DFT results

## Rb3BiSe4 [I-43m, no. 217]
vdW-DF2 results
unit cell volume: 624.5 Å³
number of formula units Z: 2
volume per atom: 39.03 Å³

## MgIn3SnP5 [C222_1, no. 20]
r2SCAN+rVV10 results
unit cell volume (40 atoms): 1008 Å³

## TlNbOBr4 [C2, no. 5]
rVV10 results
unit cell volume (14 atoms): 384.9 Å³
volume per atom: 27.49 Å³

## ZrS2O8 [C2/m, no. 12]
r2SCAN+rVV10 results
unit cell volume (22 atoms): 274.4 Å³

## CdSc2O4 [Fd-3m, no. 227]
GGA-PBE results
unit cell volume: 751.1 Å³
number of formula units Z: 8

## LaGe3 [P6_3/mmc, no. 194]
OFR2 results
unit cell volume (Z = 2): 169.9 Å³

## HfNbZr2S8 [C222, no. 21]
GGA-PBEsol results
unit cell volume (24 atoms): 510.0 Å³

## LaMnSiF [P4/nmm, no. 129]
r²SCAN results
unit cell volume (Z = 2): 146.1 Å³

## Os2O5Cl2 [I4/mmm]
r²SCAN results
unit cell volume: 304.4 Å³
number of formula units Z: 2

## MgAl2S4 [Cccm, no. 66]
r²SCAN results
unit cell volume (Z = 4): 567.0 Å³

## S [P3_121, no. 152]
SevenNet-0 (machine-learned potential) results
remark: doubtful: it relaxed to a cell whose proportions differ from the given one's by over 8%
unit cell volume: 94.07 Å³
number of atoms in the cell: 3
volume per atom: 31.36 Å³

## MgLuAg2 [P4/mmm, no. 123]
HSE results
unit cell volume: 83.36 Å³
number of formula units Z: 1
volume per atom: 20.84 Å³

## Eu3LuHg2Cd2 [P-4m2]
GGA-PBE results
unit cell volume (8 atoms): 226.4 Å³

## ZrVN2 [R-3m, no. 166]
PET-OMAD-S (machine-learned potential) results
unit cell volume (hexagonal axes, Z = 3): 120.9 Å³

## zinc-blende GaAs [F-43m]
PBE+D3 results
unit cell volume: 190.1 Å³
number of formula units Z: 4

## L21 Rh2CuSn
r2SCAN+rVV10 results
unit cell volume: 230.5 Å³
number of formula units Z: 4

## Cu8Si [I4/mmm, no. 139]
PET-OMat-S (machine-learned potential) results
unit cell volume (Z = 2): 213.4 Å³

## TiTaW2 [Cmm2, no. 35]
PET-OMat-S (machine-learned potential) results
unit cell volume: 134.3 Å³
number of atoms in the cell: 8

## Zr4PdNi [I422]
HSE results
unit cell volume (Z = 2): 230.4 Å³
volume per atom: 19.20 Å³

## ZrO2 [Pnma]
GGA-PBEsol results
unit cell volume (Z = 4): 251.6 Å³
volume per atom: 20.96 Å³

## In4AlAs2Sb3 [R3m, no. 160]
GGA-PBEsol results
unit cell volume (hexagonal axes): 926.9 Å³
number of atoms in the cell: 30
volume per atom: 30.90 Å³

## Sc2Mn4Ni3C3 [C2/c, no. 15]
r²SCAN results
unit cell volume: 543.4 Å³
number of formula units Z: 4

## elpasolite Rb2NaInF6
PBE0 results
unit cell volume: 668.4 Å³
number of atoms in the cell: 40
volume per atom: 16.71 Å³

## Ta2Se [P4/nmm, no. 129]
HSE12s+SOC results
unit cell volume (6 atoms): 117.0 Å³